Simulation summary

At the r2SCAN+U level, Mn2O5P (#2) shows an average net Bader charge per Mn atom of 1.72 e, an average net Bader charge per P atom of 3.88 e and an average net Bader charge per O atom of -1.46 e.
At the r2SCAN+U level, CaCuCmO3Cl (#129) shows an average net Bader charge per Ca atom of 1.60 e, an average net Bader charge per Cu atom of 1.07 e, a mean net atomic charge of curium from Bader analysis of 2.08 e, an average net Bader charge per O atom of -1.31 e and an average net Bader charge per Cl atom of -0.82 e.
At the DFT-r2SCAN level, Cu2La4N (#12) shows an average net Bader charge per La atom of 1.09 e, an average net Bader charge per Cu atom of -1.28 e and an average net Bader charge per N atom of -1.81 e.
According to DFT-r2SCAN, Ga4Cu2Ca3 (#12) has an average net Bader charge per Ca atom of 1.37 e, an average net Bader charge per Cu atom of -0.67 e and an average net Bader charge per Ga atom of -0.70 e.
At the DFT-r2SCAN level, Zn2AuCu3 (#15) shows an average net Bader charge per Cu atom of 0.00 e, an average net Bader charge per Au atom of -0.69 e and an average net Bader charge per Zn atom of 0.35 e.
According to r2SCAN+rVV10, ordered SnTe0.25Se0.75 (#6) has an average net Bader charge per Sn atom of 0.81 e, an average net Bader charge per Te atom of -0.66 e and an average net Bader charge per Se atom of -0.87 e.
At the DFT-r2SCAN level, YRu6As4 (P-6m2) shows an average net Bader charge per Y atom of 1.78 e, an average net Bader charge per Ru atom of -0.13 e and an average net Bader charge per As atom of -0.24 e.
At the DFT-r2SCAN level, Al3Ru9B8 (#189) shows an average net Bader charge per Ru atom of -0.48 e, an average net Bader charge per Al atom of 2.12 e and an average net Bader charge per B atom of -0.25 e.
According to DFT-r2SCAN, ZnCo2Mo (#123) has an average net Bader charge per Mo atom of 0.43 e, an average net Bader charge per Co atom of -0.25 e and an average net Bader charge per Zn atom of 0.08 e.
According to r2SCAN+rVV10, NbCs2SeBr5 (#107) has an average net Bader charge per Cs atom of 0.85 e, an average net Bader charge per Nb atom of 2.03 e, an average net Bader charge per Se atom of -0.65 e and an average net Bader charge per Br atom of -0.61 e.
At the r2SCAN+rVV10 level, CaAl2Br8 (C2/c) shows an average net Bader charge per Ca atom of 1.57 e, an average net Bader charge per Al atom of 2.36 e and an average net Bader charge per Br atom of -0.79 e.
At the DFT-r2SCAN level, ZnY4N3 (#194) shows an average net Bader charge per Y atom of 1.80 e, an average net Bader charge per Zn atom of -1.22 e and an average net Bader charge per N atom of -2.00 e.